BeCdGe2As4 (I-4) by r²SCAN -> mean atomic volume 22 Å³ per atom